Calculated properties

HSE06 predicts that MoW3O12 [Pm] (+0.8% biaxial strain parallel to (001)) has a unit-cell edge length a of 3.954 Å, a b-axis length of 7.449 Å, a c of 7.627 Å, a density ρ of 6.206 g/cm^3, a mean nearest-neighbor separation of 1.779 Å and a perpendicular strain ε_⊥ along the (001) normal of -0.699 %.
r2SCAN+rVV10 with HSE06 band edges predicts that Er_Sr in Sr4SeS3 [C2/m] (Wyckoff 4i, x = 0.37, y = 0, z = 0.13, growth conditions giving the defect its lowest formation energy) has a defect formation energy at mid-gap of -0.89 eV.
HSE06 predicts that K2BeF4 (potassium tetrafluoroberyllate) [Pnma] has a calculated E_gap of 9.45 eV.
r²SCAN gives recoil-free γ-ray resonance absorption by iridium-193 in CaRhIrGa2 [P4/nmm] an Ir IS vs. Ir metal of 1.15 mm/s.
r2SCAN+rVV10 with HSE06 band edges gives N on O's site in Ba3Sb2O [Pbam] (in the growth that favours it most) (remark: further charges may be stable) a formation energy at the VBM for charge state 0 of 2.23 eV and a formation energy at the VBM for charge state -1 of 2.65 eV.
HSE06 gives layered perovskite Li2La2Ti3O10 a calculated smallest direct gap of 3.79 eV and a calculated SOC-corrected band gap of 3.64 eV. As measured, it has a band gap of 3.64 eV (powder).
HSE06 gives Rb2K2OsO4 [C2/m] a calculated smallest direct gap of 2.16 eV.
r2SCAN with HSE06 band edges gives a vanadium-on-La antisite defect in zircon-type lanthanum vanadate a number of unpaired electrons per defect of charge +2 of 0.00, a number of unpaired electrons per defect of charge +1 of 1, a number of unpaired electrons per defect of charge 0 of 2 and a number of unpaired electrons per defect of charge -1 of 3.